Calculated properties

Au₆Ba₂GeIn [C2/m, No. 12] / DFT (r2SCAN) / states at the Fermi level per eV per atom of its element (Ba 5d) 0.45 / states at the Fermi level per eV per atom of its element (Au 5d) 0.072 / states at the Fermi level per eV per atom of its element (In 5s) 0.082 / states at the Fermi level per eV per atom of its element (In 5p) 0.52 / states at the Fermi level per eV per atom of its element (Ge 4s) 0.084 / states at the Fermi level per eV per atom of its element (Ge 4p) 0.44
Cs₂Li₂Te₄Ti [C222, No. 21] / DFT (PBEsol) (remark: doubtful) / mean electronic relative permittivity 5.368 / long-wavelength refractive index (mean over directions) 2.317
Ni₈ScTi₂Zn₄Zr [I4/mmm, No. 139] / PET-OMat-S (machine-learned potential) / volume 13.3 Å³/atom
Fe₂KS₂ [I4/mmm, No. 139] / PET-OMat-S (machine-learned potential) / volume 17.1 Å³/atom
Cl₈CuMn₃ [C2/m, No. 12] / r²SCAN+U+rVV10 / electron mass within layers 2.1 m_e / electron density of states mass 3.1 m_e / effective density of conduction states at 300 K 1.4e+20 per cm³ / distance to the next conduction band of its spin 3.49 eV / hole mass 2.7 m_e / hole mass within layers 2.2 m_e
AlBiS₅Sr₂ [Cmc2₁, No. 36], at 300 K / DFT (r2SCAN) / median speed (heat carriers along the best direction) 1.5 km/s / median lifetime (heat carriers along the best direction) 5.1 ps
BaRuO3 [P63mc], +3% biaxial strain in the (10-10) plane, other dimensions held / DFT (PBEsol) / density of states within about 0.2 eV of the Fermi level 0.636 states/eV per atom / energy relative to the unstrained cell 14.46 meV/atom / mean in-plane stress, positive in tension 5.543 GPa
C₂₄H₂₄N₆O₈S₂Zn [P1̄, No. 2] / r²SCAN+rVV10 / gap slope with pressure -91.2 meV/GPa / theoretical gap slope with log volume 1.94 eV / theoretical least direct gap slope with log volume 1.21 eV / hydrostatic bulk modulus 21.3 GPa